{"compound": "Cs2RbCa2VMo2O12", "space_group": "C2/c", "system": "temperature: 300", "method": "HSE06", "phonon thermal conductivity in the direction of highest conductivity at room temperature from HSE06 Boltzmann transport calculations [W/(m·K)]": 0.86, "isotropic average of κl at room temperature in the absence of isotopic disorder (HSE06 Boltzmann transport calculation) [W/(m·K)]": 0.70, "four-phonon scattering fraction for heat-carrying phonons at room temperature (BTE, HSE06) [%]": 30.5, "phonon mean-free-path at a normalised accumulated thermal conductivity of 0.5 at room temperature (Peierls–Boltzmann equation, HSE06) [nm]": 2.5, "lattice thermal conductivity along the a axis at room temperature from the Boltzmann transport equation with HSE06 [W/(m·K)]": 0.75, "lattice contribution to the thermal conductivity along b at room temperature (Boltzmann transport, HSE06 hybrid functional) [W/(m·K)]": 0.56}